First-principles data

According to HSE03, TlCuHfSe3 [Cmcm, no. 63] has a calculated minimum vertical band gap of 1.011 eV.
According to PBEsol0, MgBeSi2P4 [I-4, no. 82] has a calculated minimum vertical band gap of 2.493 eV.